indium mononitride (InN) (space group No. 205) by DFT (r2SCAN) => cell volume 231.8 Å³, number of formula units Z 8, volume per atom 14.49 Å³
ZrSn2S2Se4 (space group No. 156) by rVV10 => conventional cell volume (Z = 1) 231.1 Å³
Ba2CdSeO6 (space group No. 225) by SCAN => unit-cell volume (40 atoms) 547.2 Å³
Zn6S5Se (space group No. 25) by PET-MAD-S 1.6 (machine-learned potential) => unit cell volume 241.0 Å³, number of formula units Z 1
LiAlSi (space group No. 187) by DFT (r2SCAN) => volume of the unit cell (3 atoms) 48.09 Å³, volume per atom 16.03 Å³
Lu2MgS4 thiospinel by DFT (r2SCAN) => unit cell volume (56 atoms) 1313 Å³
LaRu2As2 (space group No. 139) by BEEF-vdW => volume of the conventional unit cell (10 atoms) 193.8 Å³, volume per atom 19.38 Å³
Sr2PdGa3 (space group P63/mmc) by DFT (r2SCAN) => unit cell volume 263.5 Å³, number of formula units Z 2